alpha-Sn / MS2 / conventional cell volume 276.9 Å³ / number of atoms in the cell 8
TiGe2O6 (P-31m) / DFT (LDA) / conventional cell volume 85.57 Å³ / number of formula units Z 1 / volume per atom 9.507 Å³
tetragonal LaOCl (P4/nmm) / DFT-PBEsol / conventional cell volume (Z = 2) 115.4 Å³
Mn (Im-3m) / DFT (r2SCAN) / conventional cell volume 21.85 Å³ / number of atoms in the cell 2
K3Ag3As2 (R-3m) / SevenNet-0+D3(BJ) (machine-learned potential) / conventional cell volume (hexagonal axes, Z = 3) 642.6 Å³
Cu2Zn3 (Fdd2) / PET-OMat-S (machine-learned potential) / conventional cell volume 534.1 Å³ / number of atoms in the cell 40
TiSi (Cmmm) / DFT (r2SCAN) / conventional cell volume 57.72 Å³ / number of formula units Z 2
SnGe7 (P-4m2) / SCAN / conventional cell volume 193.4 Å³ / number of formula units Z 1
MgHgS2 (P3m1) / DFT-PBEsol / conventional cell volume 192.1 Å³ / number of atoms in the cell 8
MgTe (Fm-3m) / r2SCAN+rVV10 / conventional cell volume (Z = 4) 208.6 Å³
Zr4Sn4Fe2CoNi (P4) / PET-OMat-S (machine-learned potential) / conventional cell volume (Z = 1) 217.7 Å³
Sn2C3 (I-4m2) / MACE-MPA-0 (machine-learned potential) / conventional cell volume 279.1 Å³ / number of atoms in the cell 20
WMoTe4 (P-6m2) / r2SCAN+D3(BJ)-ATM / conventional cell volume 154.9 Å³ / number of formula units Z 1
Ba2LuPO6 (Fm-3m) / r2SCAN+rVV10+SOC / conventional cell volume 499.5 Å³ / number of atoms in the cell 40
hcp Nb (P63/mmc) / hybrid DFT (HSE06) / conventional cell volume (2 atoms) 36.55 Å³
double perovskite Cs2AgInF6 (Fm-3m) / PET-MAD-S 1.6+D3(BJ) (machine-learned potential) / conventional cell volume 734.9 Å³ / number of atoms in the cell 40 / volume per atom 18.37 Å³
Re3Ir (Pm-3m) / DFT-PBEsol / conventional cell volume (4 atoms) 57.51 Å³
Sr2Pb2GdCu3O8 (P4/mmm) / DFT (r2SCAN) / conventional cell volume 230.2 Å³ / number of atoms in the cell 16
ZnGe2 (Fm-3m) / DFT (r2SCAN) / conventional cell volume 229.7 Å³ / number of atoms in the cell 12
MnNb2Rh3 (P4/mmm) / r2SCAN+rVV10 (remark: not the ground state) / conventional cell volume (6 atoms) 90.15 Å³ / volume per atom 15.02 Å³
PdCuAg4 (C2/m) / DFT (r2SCAN) / conventional cell volume (12 atoms) 191.0 Å³
CaPb2S3 (C2/m) / r2SCAN+rVV10 / conventional cell volume 605.0 Å³ / number of formula units Z 4
ZrNbC2 (R3m) / TM / conventional cell volume (hexagonal axes) 147.0 Å³ / number of formula units Z 3 / volume per atom 12.25 Å³
Sb2AsTe2 (C2/m) / r2SCAN+D3(BJ) / conventional cell volume (Z = 4) 606.8 Å³ / volume per atom 30.34 Å³